Calculated properties

[DFT (LDA)] ε-Ti2N (P42/mnm): cell volume V = 70.77 Å³, number of formula units Z = 2
[DFT-PBEsol] Ga₂In₂P₃Sb (Amm2): unit-cell volume (16 atoms) = 395.5 Å³
[MACE-MPA-0 (machine-learned potential)] Al₄Co₃FeMn₄ (I4mm): cell volume V = 279.9 Å³, number of formula units Z = 2, volume per atom = 11.66 Å³
[DFT-r2SCAN] Li2AgAl2 (R-3m): volume of the conventional unit cell (hexagonal axes) = 227.8 Å³, number of formula units Z = 3
[DFT-PBEsol] La₂Sb (I4/mmm): unit cell volume (Z = 4) = 376.6 Å³, volume per atom = 31.38 Å³
[DFT-r2SCAN] Ca₃Sb₄Y₂ (Pc): cell volume V (Z = 2) = 541.3 Å³, volume per atom = 30.07 Å³
[DFT-PBEsol] Ag₄S₄SeTe (Cm): cell volume = 379.5 Å³, number of formula units Z = 2
[DFT-r2SCAN] O₆PdSr₂Zr (Fm3̄m): unit-cell volume (Z = 4) = 522.3 Å³